Computed values

Q: What does rVV10 give for the niobium selenide Nb2Se in P4/nmm?
A: The volume of the unit cell is 118.8 Å³ and the number of atoms in the cell is 6.